DFT results

Q: What does r2SCAN give for CdPtSn2O6 in Cmmm (+1.5% uniaxial strain parallel to [001])?
A: The lowest zone-center optical phonon frequency (negative if imaginary) is 64.81 cm⁻¹.

Q: What does MACE-MPA-0 (machine-learned potential) give for In5As2Sb3 in R-3m?
A: The lowest zone-center optical phonon frequency (negative if imaginary) is 33.94 cm⁻¹.